Calculated properties

Calculations on MgOBr in C2/m with rVV10 yield an enthalpy of formation of -1.72 eV per atom.
With r2SCAN+rVV10, we obtain for Rb3LaCe2Se6 in C2/m an enthalpy of formation of -2.04 eV per atom.
Calculations on HgCd2S2Te in P3m1 with PBEsol yield an enthalpy of formation of -0.40 eV per atom.
Calculations on Ge2ZnO2Cl2 in C2/m with r²SCAN (remark: doubtful: it includes the strain energy of another functional's geometry) yield an enthalpy of formation of -1.23 eV per atom.
With r2SCAN+rVV10, we obtain for Sn5O6 (tin oxide) in P21/c an enthalpy of formation of -1.56 eV per atom.
Calculations on Mn3PO7 in R3m with PBEsol yield an enthalpy of formation of -1.80 eV per atom.
Calculations on the Ba-Al compound BaAl3 in P63/mmc with r²SCAN yield an enthalpy of formation of -0.20 eV per atom.
With r²SCAN, we obtain for the Zr-Rh-Ga compound ZrRhGa in P63/mmc an enthalpy of formation of -0.82 eV per atom.